First-principles data

FePd6Te [P4/mmm] by r2SCAN meta-GGA => modulus of rigidity 40.1 GPa, Young's modulus E 111 GPa, Poisson's ratio ν 0.38, ρ 11 g/cm3, bulk modulus of elasticity 159 GPa, universal anisotropic index 0.72
K<sub>3</sub>O<sub>12</sub>S<sub>3</sub>Yb [Cc] by r2SCAN meta-GGA => modulus of rigidity 18.9 GPa, Young's modulus E 48.0 GPa, Poisson's ratio ν 0.27, ρ 3.33 g/cm3, bulk modulus of elasticity 33.7 GPa, universal anisotropic index 0.35
MgO<sub>7</sub>P<sub>2</sub>Sn [P2<sub>1</sub>/c] by r2SCAN meta-GGA => modulus of rigidity 36.4 GPa, Young's modulus E 88.2 GPa, Poisson's ratio ν 0.21, ρ 3.66 g/cm3, bulk modulus of elasticity 49.3 GPa, universal anisotropic index 0.72
MgNi<sub>7</sub>S<sub>16</sub> [R-3] by r2SCAN meta-GGA => modulus of rigidity 65 GPa, Young's modulus E 156 GPa
F<sub>6</sub>HgSr<sub>2</sub> [Immm] by r2SCAN meta-GGA => modulus of rigidity 26.1 GPa, Young's modulus E 70.7 GPa, Poisson's ratio ν 0.36, ρ 5.82 g/cm3, bulk modulus of elasticity 82.9 GPa, universal anisotropic index 0.81
Zr4IrCu [I422] by r2SCAN meta-GGA => modulus of rigidity 28 GPa, Young's modulus E 78 GPa
AlSc<sub>3</sub>Zr<sub>4</sub> [Immm] by r2SCAN meta-GGA => modulus of rigidity 41.5 GPa, Young's modulus E 106 GPa, Poisson's ratio ν 0.28, ρ 4.78 g/cm3, bulk modulus of elasticity 78.9 GPa, universal anisotropic index 1.1
GdGa2 [P6/mmm] by r2SCAN meta-GGA => modulus of rigidity 63.2 GPa, Young's modulus E 150 GPa, Poisson's ratio ν 0.19, ρ 7.72 g/cm3, bulk modulus of elasticity 77.5 GPa, universal anisotropic index 0.17
NTi<sub>3</sub>Zr [Cm] by r2SCAN meta-GGA => modulus of rigidity 68 GPa, Young's modulus E 173 GPa
S<sub>2</sub>Sc<sub>2</sub>Te [Immm] by r²SCAN+rVV10 => modulus of rigidity 34 GPa, Young's modulus E 85 GPa
Ca<sub>4</sub>Ga<sub>12</sub>Ir [Im-3m] by r2SCAN meta-GGA => modulus of rigidity 31.5 GPa, Young's modulus E 81.7 GPa, Poisson's ratio ν 0.30, ρ 6.07 g/cm3, bulk modulus of elasticity 67.0 GPa, universal anisotropic index 0.01
B<sub>6</sub>Ir<sub>8</sub>Y<sub>3</sub> [Fmmm] by r2SCAN meta-GGA => modulus of rigidity 129 GPa, Young's modulus E 327 GPa, Poisson's ratio ν 0.27, ρ 13.5 g/cm3, bulk modulus of elasticity 239 GPa, universal anisotropic index 0.12
CdK<sub>2</sub>P<sub>2</sub>Zn [Pmma] by r²SCAN+rVV10 => modulus of rigidity 27 GPa, Young's modulus E 66 GPa
DyNaS<sub>2</sub> [R-3m] by r2SCAN meta-GGA => modulus of rigidity 33.9 GPa, Young's modulus E 83.0 GPa, Poisson's ratio ν 0.22, ρ 4.59 g/cm3, bulk modulus of elasticity 48.6 GPa, universal anisotropic index 0.41
SmRhO3 [Pnma] by r2SCAN meta-GGA => modulus of rigidity 74 GPa, Young's modulus E 199 GPa
chromium sesquisulfide [R-3c] by r2SCAN meta-GGA => modulus of rigidity 64 GPa, Young's modulus E 159 GPa
CoGaTa [P-62m] by r2SCAN meta-GGA => modulus of rigidity 109 GPa, Young's modulus E 279 GPa, Poisson's ratio ν 0.28, ρ 12.2 g/cm3, bulk modulus of elasticity 207 GPa, universal anisotropic index 0.22
CaIn<sub>2</sub>SnTe<sub>4</sub> [P2/m] by r²SCAN+rVV10 => modulus of rigidity 18.0 GPa, Young's modulus E 47.7 GPa, Poisson's ratio ν 0.32, ρ 6.02 g/cm3, bulk modulus of elasticity 44.9 GPa, universal anisotropic index 1.5
IrN<sub>2</sub>Sr<sub>2</sub> [I4/mmm] by r2SCAN meta-GGA => modulus of rigidity 43.2 GPa, Young's modulus E 109 GPa, Poisson's ratio ν 0.26, ρ 6.88 g/cm3, bulk modulus of elasticity 74.8 GPa, universal anisotropic index 0.51
Ir<sub>3</sub>La<sub>5</sub> [P4/ncc] by r2SCAN meta-GGA => modulus of rigidity 14 GPa, Young's modulus E 39 GPa
AlGa<sub>2</sub>Ta [I4/mmm] by r2SCAN meta-GGA => modulus of rigidity 101 GPa, Young's modulus E 245 GPa, Poisson's ratio ν 0.21, ρ 9.33 g/cm3, bulk modulus of elasticity 141 GPa, universal anisotropic index 0.07
InSiTe<sub>3</sub> [P-31m] by r2SCAN meta-GGA => modulus of rigidity 12 GPa, Young's modulus E 30 GPa
AgIn<sub>3</sub>Pt<sub>4</sub>Sr<sub>2</sub> [P-4m2] by r2SCAN meta-GGA => modulus of rigidity 21.8 GPa, Young's modulus E 60.6 GPa, Poisson's ratio ν 0.39, ρ 10.4 g/cm3, bulk modulus of elasticity 88.2 GPa, universal anisotropic index 0.27
Cr<sub>5</sub>KSe<sub>8</sub> [C2/m] by r2SCAN meta-GGA => modulus of rigidity 30.4 GPa, Young's modulus E 76.2 GPa, Poisson's ratio ν 0.25, ρ 5.05 g/cm3, bulk modulus of elasticity 49.7 GPa, universal anisotropic index 0.42
CrO<sub>4</sub>W [Cmmm] by r2SCAN meta-GGA => modulus of rigidity 124 GPa, Young's modulus E 318 GPa
Ba3InSn8 [P3m1] by r2SCAN meta-GGA => modulus of rigidity 16.7 GPa, Young's modulus E 40.5 GPa, Poisson's ratio ν 0.21, ρ 6.41 g/cm3, bulk modulus of elasticity 23.2 GPa, universal anisotropic index 0.16
C<sub>2</sub>GeHf<sub>4</sub>P [P-6m2] by r2SCAN meta-GGA => modulus of rigidity 121 GPa, Young's modulus E 295 GPa, Poisson's ratio ν 0.22, ρ 11.3 g/cm3, bulk modulus of elasticity 176 GPa, universal anisotropic index 0.04
Zr4NiPt [I422] by r2SCAN meta-GGA => modulus of rigidity 19.3 GPa, Young's modulus E 55.3 GPa, Poisson's ratio ν 0.43, ρ 8.85 g/cm3, bulk modulus of elasticity 135 GPa, universal anisotropic index 4.4
Bi<sub>3</sub>CuO<sub>16</sub>TeW<sub>3</sub> [P1] by r2SCAN meta-GGA => modulus of rigidity 40 GPa, Young's modulus E 100 GPa
ScIrAu2 [P4/mmm] by r2SCAN meta-GGA => modulus of rigidity 68.0 GPa, Young's modulus E 181 GPa, Poisson's ratio ν 0.33, ρ 15.8 g/cm3, bulk modulus of elasticity 181 GPa, universal anisotropic index 0.61
Ba<sub>4</sub>Ir<sub>2</sub>O<sub>9</sub> [P-3m1] by r2SCAN meta-GGA => modulus of rigidity 50.8 GPa, Young's modulus E 129 GPa, Poisson's ratio ν 0.27, ρ 7.50 g/cm3, bulk modulus of elasticity 89.0 GPa, universal anisotropic index 0.75
Zr2MoCo2 [Immm] by r2SCAN meta-GGA => modulus of rigidity 39 GPa, Young's modulus E 108 GPa